LiCa4Tl3 (space group R-3m) by G0W0@r2SCAN => G0W0 electron lifetime at 2 eV 7.3 fs, mean free path for inelastic scattering of 2 eV electrons at the G0W0 level 2.2 nm, mean free path for inelastic scattering of 5 eV electrons at the G0W0 level 0.4 nm, G0W0 quasiparticle lifetime of holes 2 eV below the Fermi level 2.4 fs, inelastic scattering length of holes at 2 eV in the G0W0 approximation 1.0 nm
Pt3Cd2 (space group I4/mmm) by G0W0@r2SCAN => G0W0 electron lifetime at 2 eV 9.7 fs, mean free path for inelastic scattering of 2 eV electrons at the G0W0 level 10.9 nm, mean free path for inelastic scattering of 5 eV electrons at the G0W0 level 3.44 nm, G0W0 quasiparticle lifetime of holes 2 eV below the Fermi level 4.7 fs, inelastic scattering length of holes at 2 eV in the G0W0 approximation 1.4 nm
LiHf3N4 (space group Pm-3m) by G0W0@r2SCAN => G0W0 electron lifetime at 2 eV 7.3 fs, mean free path for inelastic scattering of 2 eV electrons at the G0W0 level 7.9 nm, mean free path for inelastic scattering of 5 eV electrons at the G0W0 level 1.4 nm, G0W0 quasiparticle lifetime of holes 2 eV below the Fermi level 15.7 fs, inelastic scattering length of holes at 2 eV in the G0W0 approximation 5.5 nm
ZrHSe (space group Cm) by G0W0@r2SCAN => G0W0 electron lifetime at 2 eV 6.0 fs, mean free path for inelastic scattering of 2 eV electrons at the G0W0 level 1.8 nm
Ca2Pd3Au (space group R-3m) by G0W0@r2SCAN => G0W0 electron lifetime at 2 eV 9.0 fs, mean free path for inelastic scattering of 2 eV electrons at the G0W0 level 3.7 nm, mean free path for inelastic scattering of 5 eV electrons at the G0W0 level 0.7 nm, G0W0 quasiparticle lifetime of holes 2 eV below the Fermi level 7.2 fs, inelastic scattering length of holes at 2 eV in the G0W0 approximation 1.68 nm
Hf3Ti (space group P63/mmc), start: r²SCAN by G0W0@r2SCAN => G0W0 electron lifetime at 2 eV 2.9 fs, mean free path for inelastic scattering of 2 eV electrons at the G0W0 level 0.7 nm, G0W0 quasiparticle lifetime of holes 2 eV below the Fermi level 3.4 fs, inelastic scattering length of holes at 2 eV in the G0W0 approximation 1.0 nm, mean free path for inelastic scattering of 5 eV electrons at the G0W0 level 0.2 nm
Nb3Cu2 (space group I4/mmm) by G0W0@r2SCAN => G0W0 electron lifetime at 2 eV 7.1 fs, mean free path for inelastic scattering of 2 eV electrons at the G0W0 level 2.1 nm, mean free path for inelastic scattering of 5 eV electrons at the G0W0 level 0.6 nm, G0W0 quasiparticle lifetime of holes 2 eV below the Fermi level 6.3 fs, inelastic scattering length of holes at 2 eV in the G0W0 approximation 1.62 nm
Ni6SbTe2 (space group I4mm) by G0W0@r2SCAN => G0W0 electron lifetime at 2 eV 5.1 fs, mean free path for inelastic scattering of 2 eV electrons at the G0W0 level 2.7 nm, mean free path for inelastic scattering of 5 eV electrons at the G0W0 level 1.6 nm, G0W0 quasiparticle lifetime of holes 2 eV below the Fermi level 2.2 fs, inelastic scattering length of holes at 2 eV in the G0W0 approximation 0.2 nm